Calculated properties

According to r2SCAN, LiCa4B3N6 (space group Im-3m) has an average atomic basin volume of lithium from Bader analysis of 3.0 Å³, an average atomic basin volume of calcium from Bader analysis of 12.5 Å³, an average atomic basin volume of boron from Bader analysis of 3.4 Å³ and an average atomic basin volume of nitrogen from Bader analysis of 19.1 Å³. At the r2SCAN level, Pd4Cu5 (space group I4/mmm) shows a number of electrons in occupied 4d states per Pd atom of 9.5, a barycentre of the filled part of the Pd 4d band referenced to the Fermi energy of -2.68 eV, a number of electrons in occupied 3d states per Cu atom of 9.8 and a barycentre of the filled part of the Cu 3d band referenced to the Fermi energy of -2.39 eV. At the HSE06 level, Mg4Sb2O9 (space group P-3c1) shows an a-axis lattice thermal conductivity at 300 K (BTE, HSE06) of 9.76 W/(m·K), a κ_ph,b (300 K, HSE06 BTE) of 9.76 W/(m·K), a κ_L along c at 300 K (HSE06, phonon BTE) of 10.31 W/(m·K), a HSE06 BTE mean free path Λ_50 at 50% thermal conductivity accumulation at 300 K of 62.5 nm, a mean phonon thermal conductivity κ_ph at 300 K for isotopically pure material (Boltzmann transport, HSE06) of 10.08 W/(m·K) and a fraction of the scattering of heat-carrying phonons arising from four-phonon (4ph) processes in an HSE06 Boltzmann transport calculation at 300 K of 2.5 %. At the r2SCAN level, Zr2Au6In (space group C2/m) shows an elastic stiffness constant C46 of 3.6 GPa. At the r2SCAN level, Ti substituting for Zr (5-fold site) in Zr4N3 (space group P-1) (1 in 16) shows a unit cell dimension a of 3.242 Å, a b lattice parameter of 5.601 Å, a unit-cell edge length c of 5.598 Å, an avg. dopant–NN distance (5 neighbors) of 2.198 Å and an atomic volume change ΔΩ/Ω_0 of -1.359 %. According to r2SCAN, Sr₂Au₅Ge (space group #107) has an avg. Bader charge (Sr) of 1.49 e, an avg. Bader charge (Au) of -0.69 e and an avg. Bader charge (Ge) of 0.45 e. According to r2SCAN, IrAu₃ (space group #139) has a density of 19.56 g cm⁻³, an avg. NN distance r_NN of 2.838 Å, a unit cell dimension a of 4.134 Å, a unit-cell edge length c of 7.780 Å and an average distance from the Au site to its 12 nearest neighbors of 2.866 Å. At the PET-OMAD-S (machine-learned potential) level, Cd₂Be₃S₃Se₂ (space group #44) shows a B_0 of 72 GPa. At the r2SCAN level, Ti5Ga (space group P-62m) shows an avg. Bader charge (Ti) of 0.30 e and an avg. Bader charge (Ga) of -1.48 e. According to HSE06 + SOC, Sr₂Bi₂O₂Te₃ (space group #12) has an undoped Seebeck coefficient along the second-best conducting direction at 600 K of 521 μV K⁻¹ and an undoped Seebeck coefficient along the second-best conducting direction at 900 K of 352 μV K⁻¹. According to r2SCAN, VFe₂Ni₆ (space group #12) has a plasma energy ħω_p of 3.62 eV, an rms Fermi velocity ⟨v_F²⟩^(1/2) of 2.73 ×10⁵ m/s, a ρ_0 × λ of 12.0 ×10⁻¹⁶ Ω m², a minimum plasma energy ħω_p of 2.98 eV, a plasma frequency along the direction where it is highest of 3.95 eV and a resistivity–mean free path product along the best axis of 9.63 ×10⁻¹⁶ Ω m². At the vdW-DF level, LuHI₂ (space group #194) shows a hole effective mass (harmonic mean over directions) of 1.132 mₑ.